Simulation summary

| Compound | Symmetry | Method | Result |
|---|---|---|---|
| zinc vanadium nitride Zn2VN3 | Cmc2_1, No. 36 | r2SCAN | hydrostatic pressure coefficient of the energy gap -1.5 meV/GPa; calculated volume deformation potential of the band gap a_V 0.26 eV; calculated rate of change of the minimum vertical gap with the natural logarithm of volume 0.31 eV; modulus of hydrostatic compression 171 GPa |
| Sr6YRh(BO3)6 | R-3 | r2SCAN | root-mean-square displacement of Sr along one axis at 298 K 0.084 Å; root-mean-square displacement of Y along one axis at 298 K 0.074 Å; root-mean-square displacement of Rh along one axis at 298 K 0.062 Å; root-mean-square displacement of B along one axis at 298 K 0.076 Å; root-mean-square displacement of O along one axis at 298 K 0.091 Å |